Simulation summary

Compound  Space group  Theory  r2SCAN gap with SOC [eV]
Li6US6  R-3m, no. 166  r2SCAN + spin-orbit coupling  0.78
RbCa(NH2)3  C2/c, no. 15  r2SCAN + spin-orbit coupling  2.60
Rb2NaAlP2  Ibam, no. 72  r2SCAN + spin-orbit coupling  2.05
Sr6Bi2AsN  P21/c, no. 14  r2SCAN + spin-orbit coupling  0.73